molybdenum mononitride (P6_3/mmc)
functional: r²SCAN
phonon-limited resistivity at 300 K along the best direction: 14.03 μΩ cm

FePd3 (P6_3/mmc)
functional: PBEsol
phonon-limited resistivity at 300 K along the best direction: 4.05 μΩ cm
mean spin polarisation of a current that phonons alone scatter: 92 %
size of the mean spin polarisation of a current that phonons alone scatter: 92 %
largest spin polarisation along any direction of a current that phonons alone scatter: 92 %

Y2Rh3In5 (Cmc21)
functional: r²SCAN
phonon-limited resistivity at 300 K along the best direction: 33.21 μΩ cm